Task: estimate the hybrid DFT (HSE06) result for K<sub>2</sub>ReF<sub>7</sub> (potassium rhenium fluoride) (space group C2/c, #15).
Answer: calculated band-gap energy 3.63 eV

Q: What does r2SCAN with HSE06 band edges give for Hg-site La in HgBeSe<sub>2</sub> (mercury beryllium selenide) (space group Pna2<sub>1</sub>, #33) (under the most favorable growth conditions for the defect)?
A: The E<sub>f</sub>(q = +1, E<sub>F</sub> = E<sub>VBM</sub>) is 0.48 eV and the E<sub>f</sub>(q = -1, E<sub>F</sub> = E<sub>VBM</sub>) is 4.03 eV.

Q: What does r2SCAN+rVV10 give for AuLaSSb (space group R-3m, #166)?
A: The real part of the dielectric function at 633 nm is 9.3 and the imaginary part of the dielectric function at 633 nm is 8.0.

Q: What does DFT (r2SCAN) give for intermetallic BaCo<sub>2</sub>Ga<sub>2</sub> (space group Fddd, #70)?
A: The C11 is 56.5 GPa, the C12 is 35.8 GPa, the C13 is 47.9 GPa, the C22 is 106 GPa, the C23 is 62.2 GPa and the C33 is 100 GPa.

Q: What does DFT (r2SCAN) give for Tb<sub>2</sub>ReC<sub>2</sub> (terbium rhenium carbide) (space group Pnma, #62)?
A: The shear modulus is 76.9 GPa, the Young's modulus of elasticity is 193 GPa, the negative ratio of transverse to axial strain is 0.25, the mass density is 10.5 g/cm^3, the bulk modulus under hydrostatic loading is 129 GPa and the elastic anisotropy index Aᵁ is 0.31.

Q: What does DFT (r2SCAN) give for the (321) facet of Pa<sub>3</sub>N<sub>4</sub> (protactinium nitride) (space group I-43d, #220)?
A: The γ<sub>surf</sub> is 1.28 J m⁻².

Task: estimate the DFT-PBEsol result for ordered In<sub>0.75</sub>Al<sub>0.25</sub>P<sub>0.5</sub>As<sub>0.5</sub> (space group Amm2, #38).
Answer: softest optical mode frequency at q = 0 (negative if unstable) 43.80 cm⁻¹

Q: What does DFT (r2SCAN) give for CmMnSbO (space group P4/nmm, #129)?
A: The total magnetic moment is 0.00 μB per formula unit.